At the r²SCAN+rVV10 level, TaICl₃ (Immm) shows an electron effective mass of 3.00 m0.

At the r²SCAN+U level, HfV2F8 (C2/m) shows an electron effective mass of 2.80 m0.

According to r²SCAN+rVV10, Cs2Se5 (C2/m) has an electron effective mass of 0.52 m0.

At the r2SCAN level, PbTiO₃ (P2₁/c) shows an electron effective mass of 0.99 m0.

According to TASK, YTaN₂O (P4mm) (at 5 GPa) has an electron effective mass of 0.25 m0.

According to r²SCAN+rVV10, Hf₂SnZrSe₈ (P3m1) has an electron effective mass of 0.49 m0.

According to PBEsol, TlCu₃S₂ (P3̄m1) has an electron effective mass of 0.17 m0.

At the BEEF-vdW level, AuPS2 (Pm) shows an electron effective mass of 0.41 m0.

According to HSEsol, C₁₈H₄Br₄N₄S₄ (P1̄) (at 2 GPa) (remark: doubtful) has an electron effective mass of 0.99 m0.

At the r²SCAN+U level, Co₂FeSnO₆ (R3) shows an electron effective mass of 7.30 m0.

According to r2SCAN, Bi₂O₃ (R3̄c) has an electron effective mass of 0.91 m0.

According to optB88-vdW, GeSSe (Ima2) has an electron effective mass of 0.55 m0.

At the r²SCAN+U level, Y₂MnPdO₆ (P2₁/c) shows an electron effective mass of 1.10 m0.

According to r²SCAN+rVV10, Rb₂SrPb₂S₄ (C2/m) has an electron effective mass of 0.46 m0.

According to r2SCAN, NaCuTiS₃ (Pnma) has an electron effective mass of 1.50 m0.

According to r2SCAN, RbMgBO₃ (P2₁3) has an electron effective mass of 0.52 m0.